Simulation summary

With DFT (PBE), we obtain for inverse Heusler Fe2CoSi (F-43m) a formation energy from the elements of -0.36 eV/atom.

Calculations on In₂SiS₃ (P1̄) with r2SCAN + spin-orbit coupling yield a relaxation-time-normalized electrical conductivity of the undoped crystal at 900 K of 0.0010 ×10¹⁸ per Ω m s.

Calculations on the (001) facet of serrabrancaite (MnPO₄·H₂O) (terminated by half a plane of Mn over O) with r2SCAN+U yield a γ_surf of 0.74 J m-2.

With r2SCAN+DMFT at 600 K, we obtain for bixbyite Ti₂O₃ (double counting: following, bands: r2scan, kelvin: 600) a share of a single magnetic ion species in the poorer gap edge's states by dynamical mean field theory (DMFT) of 92 %.

Calculations on Co₂Sc₂O₇ (I4₁/a) with hybrid DFT (HSE06) yield a largest absolute integrated magnetization in any Co atomic sphere of 1.01 Bohr magnetons.

Calculations on the (100) surface of Sc2CuSi2 (P4/mbm) with DFT (r2SCAN) yield a γ_surf of 1.60 J m-2.

Calculations on PNF₂ (Cmc2₁) with r2SCAN and r2SCAN+rVV10 (remark: signs depend on the cell's orientation) yield an ionic contribution to the Pockels coefficient r23 of 1.17 pm/V, an ionic contribution to the Pockels coefficient r33 of -0.42 pm/V, an ionic contribution to the Pockels coefficient r42 of 0.39 pm/V, an ionic contribution to the Pockels coefficient r13 of 0.26 pm/V and an ionic contribution to the Pockels coefficient r51 of 0.07 pm/V.

With PBEsol+DMFT, we obtain for CoPtNi2N (P4/mmm) (remark: not the ground state) a maximum long-time d-shell magnetic moment in the paramagnetic phase of 0.911 Bohr magnetons, a largest unscreened (instantaneous) d-shell local moment of 1.623 Bohr magnetons and a mass enhancement factor of 2.072.

Calculations on YAg₄Ga₂ (Cmmm) with DFT (r2SCAN) yield an interband imaginary permittivity ε″ at 3 eV of 7.3 and an interband imaginary permittivity ε″ at 5 eV of 7.4.

Calculations on LiN₃ (I4/mcm) with hybrid DFT (HSE06) yield a computed band-gap energy of 4.74 eV.

With hybrid DFT (HSE06), we obtain for ordered SrSe₀.₈Te₀.₂ (I4/m) an elastic modulus C13 of 14.75 GPa, an elastic modulus C33 of 93.74 GPa, an elastic modulus C44 of 20.80 GPa, a Poisson's ratio (Hill) of 0.231, a polycrystalline P-wave velocity of 4.128 km/s and a polycrystalline shear wave velocity of 2.442 km/s.

Calculations on Tl₂Ag₂PuTe₄ (C2/m) with r2SCAN+rVV10 yield a Pu-projected spin moment magnitude from a calculation with spin-orbit coupling of 4.49 Bohr magnetons.

With DFT (r2SCAN), we obtain for ordered MgSe₀.₅S₀.₅ (P4̄m2) an electron effective mass in the ab plane of 0.29 mₑ and a m_e* along c of 0.27 mₑ.

With r2SCAN with HSE06 band edges, we obtain for the oxygen vacancy in Na₂Te₂O₅ (C2/c) (Wyckoff site 8f, x = 0.25, y = 0.25, z = 0.37, optimal growth conditions for forming this defect) (remark: further charges may be stable) a defect formation enthalpy with the Fermi energy at midgap of 1.37 eV.

With DFT (r2SCAN), we obtain for a pair made of a zinc dopant on an indium site and the indium vacancy in bixbyite In₂O₃ (Ia3̄) (remark: Zn_In–v_In(-4) may not be converged) a metastable (4−/3−) charge transition level above the VBM of 1.88 eV.

With DFT (r2SCAN), we obtain for the (001) facet of ordered Sr₀.₇₅Ca₀.₂₅B₂O₄ (P2) (different surface termination) a γ_surf of 0.76 J m-2.

Calculations on rhombohedral Ca3SiO5 (R3m) (-3.6% biaxial strain in the (10-10) plane, other dimensions held) with DFT (PBEsol) (remark: without LO-TO splitting) yield a highest optical phonon frequency at Γ of 1008 cm⁻¹.

With DFT (PBEsol), we obtain for a two-dimensional structure of SnZrS₂Se₂ a computed band-gap energy of 0.00 eV.

Calculations on ordered LiIn₀.₅Al₀.₅S₂ (I4̄) with DFT (r2SCAN) yield a shear modulus of elasticity of 21 GPa and a Young's modulus of 54 GPa.

With DFT (PBEsol), we obtain for ZrNbAl6 (Cmmm) a density of states within about 0.2 eV of the Fermi energy of 0.272 states/eV per atom, an arithmetic mean of the Voigt and Reuss shear moduli of 100.2 GPa, a Hill-averaged Young's modulus of 235.3 GPa, a Poisson's ratio (Hill) of 0.174, a polycrystalline P-wave velocity of 7.621 km/s and a polycrystalline shear wave velocity of 4.787 km/s.

Calculations on BaLa4In5 (P4/mmm) with DFT (r2SCAN) yield a PDOS(E_F) of barium 5d orbitals per eV per atom of Ba of 0.75, a PDOS(E_F) of lanthanum 5d orbitals per eV per atom of La of 0.66, a PDOS(E_F) of lanthanum 4f orbitals per eV per atom of La of 0.062, a PDOS(E_F) of indium 5s orbitals per eV per atom of In of 0.040 and a PDOS(E_F) of indium 5p orbitals per eV per atom of In of 0.30.

Calculations on Ba₃Si₂₃ (Pm3̄n) with DFT (r2SCAN) yield an EFG tensor eigenvalue V_zz for Ba of -0.34 ×10²¹ V/m², an electric field gradient asymmetry η at the barium nucleus of 0.00, a magnitude of e²qQ/h at the Ba site of 1.94 MHz and a frequency of the uppermost Ba NQR line of 0.968 MHz.

With DFT (r2SCAN), we obtain for Ti₈CN₇ (Fm3̄m) (calculated at 600 K) a cubic anharmonic force as a percentage of the harmonic force at classical thermal displacements of 18 and a percent 4-phonon contribution to τ⁻¹ of heat-carrying phonons of 16.

With DFT (r2SCAN), we obtain for Mn₂VGe (Fm3̄m) a shear modulus of elasticity of 46 GPa and a Young's modulus of 121 GPa.